Computed values

Within r2SCAN+rVV10, SnCdKBr₅ in C2/c is found to have a nearest-neighbour Cd–Br distance of 2.59 Å, a nearest-neighbour Sn–Br distance of 2.87 Å and a nearest-neighbour K–Br distance of 3.24 Å. Within DFT-r2SCAN, Li4PbO4 in Cmcm is found to have a nearest-neighbour Li–O distance of 1.93 Å and a nearest-neighbour Pb–O distance of 2.08 Å. calcium magnesium silicide in P2₁/m was studied in DFT-r2SCAN, where its nearest-neighbour Mg–Si distance equals 2.74 Å and its nearest-neighbour Ca–Si distance equals 3.05 Å. Within DFT-r2SCAN, ZnCu₂Sc₂ in Immm is found to have a Cu–Cu nearest-neighbor distance of 2.38 Å, a nearest-neighbour Cu–Zn distance of 2.52 Å and a nearest-neighbour Sc–Cu distance of 2.69 Å. AcNpTiO6 in P312 was studied in r2SCAN+U, where its nearest-neighbour Ti–O distance equals 1.98 Å, its nearest-neighbour Np–O distance equals 2.13 Å and its nearest-neighbour Ac–O distance equals 2.55 Å. (H₃O)I·2H₂O in Cc was studied in r2SCAN+rVV10, where its nearest-neighbour O–H distance equals 0.98 Å and its nearest-neighbour H–I distance equals 2.41 Å. Within r2SCAN+rVV10, potassium hexachloroplatinate in I4/m is found to have a nearest-neighbour Pt–Cl distance of 2.33 Å and a nearest-neighbour K–Cl distance of 3.32 Å. Within DFT-r2SCAN, PbPtRb in C2/m is found to have a nearest-neighbour Pt–Pb distance of 2.71 Å and a nearest-neighbour Rb–Pt distance of 3.28 Å.